DFT results

GGA-PBEsol predicts that InBSb2 (P3m1) has a conventional cell volume of 100.2 Å³, a number of atoms in the cell of 4 and a volume per atom of 25.04 Å³.

r²SCAN gives Ce2Cu2Zn (C2/m) a volume of the conventional unit cell (20 atoms) of 416.8 Å³.

HSE06 gives TlSr5Zn12O18 (Pm) a conventional cell volume (72 atoms) of 898.6 Å³ and a volume per atom of 12.48 Å³.

rigid-ion Morse (force field) gives Zn4GeSiO8 (P3m1) a volume of the conventional unit cell of 150.0 Å³ and a number of formula units Z of 1.